Simulation summary

* Pb4Sn11MoTe16 (space group I4/mmm): r²SCAN+rVV10 volume of the conventional unit cell (64 atoms) 2038 Å³
* HfZr3Au4Al4 (space group Imm2): r²SCAN+D3(BJ) volume of the unit cell (24 atoms) 439.0 Å³
* TaNbSb2O10 (space group P1): MACE-MPA-0 (machine-learned potential) volume of the unit cell 172.3 Å³, number of formula units Z 1
* NiMo6S8 (space group P-1): r²SCAN unit cell volume (15 atoms) 267.8 Å³
* GdFePoO6 (space group P-31c): r²SCAN+U cell volume 241.9 Å³, number of atoms in the cell 18
* Sr3SbBr3 (space group Pm-3m): HISS unit cell volume (Z = 1) 265.5 Å³
* CuAl (space group Pm-3m): HSE unit-cell volume 26.56 Å³, number of atoms in the cell 2
* forsterite (Mg2SiO4) (space group Pnma): SevenNet-0+D3(BJ) (machine-learned potential) cell volume 291.0 Å³, number of formula units Z 4
* Sc3MgPt2 (space group P-3m1): r²SCAN unit-cell volume 113.3 Å³, number of atoms in the cell 6
* β-Ga2Se3 (space group Cc): r²SCAN+D3 unit-cell volume 492.4 Å³, number of formula units Z 4
* Sr5Ge2N6 (space group C2/c): r²SCAN cell volume 908.4 Å³, number of atoms in the cell 52, volume per atom 17.47 Å³
* CsCl-type ScZn: GGA-PBEsol unit cell volume (Z = 1) 36.06 Å³
* RuOs3P2O10 (space group C2/m): GGA-PBEsol unit cell volume 368.0 Å³, number of formula units Z 2
* CrN (space group I4/mmm): GGA-PBEsol volume of the conventional unit cell 33.88 Å³, number of formula units Z 2
* RbTaSI3Cl (space group P1): r²SCAN volume of the conventional unit cell 266.5 Å³, number of formula units Z 1
* PtSO (space group R3m): PBE+D3(BJ) conventional cell volume (hexagonal axes, 9 atoms) 151.4 Å³
* PbSi6C7 (space group R3m): MACE-MPA-0 (machine-learned potential) volume of the conventional unit cell (hexagonal axes, Z = 3) 490.3 Å³
* Te (space group Pm-3m): PBE+D3(BJ) unit cell volume 31.35 Å³, number of atoms in the cell 1, volume per atom 31.35 Å³
* Mn3GeSeS3 (space group R3m): r²SCAN+rVV10 cell volume V (hexagonal axes) 439.0 Å³, number of formula units Z 3, volume per atom 18.29 Å³
* Ti2C (space group Fd-3m): GGA-PBEsol unit cell volume 624.8 Å³, number of formula units Z 16
* C14H12MnN2O6 (space group P21/c): r²SCAN+rVV10 unit cell volume (70 atoms) 694.4 Å³
* Hf6ZrTiN2 (space group Fm-3m): SevenNet-0 (machine-learned potential) volume of the conventional unit cell (40 atoms) 742.3 Å³
* Mg2Au3TaO6 (space group C2/m): HSE volume of the unit cell 311.0 Å³, number of atoms in the cell 24
* CoPtSe4 (space group P2/c): rVV10 conventional cell volume (12 atoms) 242.0 Å³, volume per atom 20.16 Å³
* NaCl-type CdS: PBE+D3(BJ) unit cell volume 159.9 Å³, number of atoms in the cell 8
* Cd4TlP3 (space group P4/mmm): r²SCAN unit cell volume (Z = 1) 195.8 Å³
* Cs2MoCl5 (space group P4/mmm): HISS (remark: not the ground state) conventional cell volume (8 atoms) 281.5 Å³
* β-GaS: rVV10 volume of the unit cell (8 atoms) 178.2 Å³, volume per atom 22.27 Å³
* CsCl-type InRh: AM05 unit cell volume (Z = 1) 32.46 Å³, volume per atom 16.23 Å³
* Mg2IrGa3 (space group R-3m): r²SCAN unit cell volume (hexagonal axes) 295.2 Å³, number of formula units Z 3, volume per atom 16.40 Å³
* Ti2GeC MAX phase (space group P63/mmc): HSE unit cell volume (8 atoms) 104.8 Å³
* SnTa2WS6 (space group P6_322): r²SCAN+rVV10 cell volume 406.6 Å³, number of formula units Z 2